DFT results

Within r2SCAN, KSr2ScSi2O8 (P-3m1) is found to have a net moment per formula unit of 0.00 μB.
Within r2SCAN, Li4Mn5O9 (P1) is found to have a magnetic moment per formula unit of 21.00 μB.
Within r2SCAN+rVV10, KCuS (P4/nmm, no. 129) is found to have a total magnetic moment of 0.00 μB per formula unit.
V₃Fe₃Sn₄ (P3m1, no. 156) was studied in r2SCAN, where its net moment equals 7.95 μB/formula unit.
matlockite (PbClF) (P4/nmm) was studied in PBE0, where its total magnetic moment equals 0.00 μB/formula unit.
Within r2SCAN, K₂MnP₂ (Ibam, no. 72) (remark: the magnetic order is undecided) is found to have a total spin moment of 3.0 μB per formula unit.
Cr₄AlSi (P4/mmm, no. 123) was studied in r2SCAN, where its magnetic moment per formula unit equals 0.76 μB.
Within r2SCAN, ReMnC (P63mc) is found to have a total magnetic moment per formula unit of 0.00 μB.